Q: What does OFR2 give for fct CoPt?
A: The cell volume V is 26.05 Å³ and the number of atoms in the cell is 2.

Task: estimate the r2SCAN result for Ba3Ni2As2H4 (I4/mmm).
Answer: conventional cell volume (Z = 2) 438.2 Å³

Q: What does LAK give for Hf3WO8 (C222)?
A: The unit cell volume is 331.5 Å³, the number of formula units Z is 2 and the volume per atom is 13.81 Å³.

Q: What does PET-OMAD-S (machine-learned potential) give for ZnSnN2 (R3m)?
A: The unit cell volume (hexagonal axes, Z = 3) is 162.1 Å³.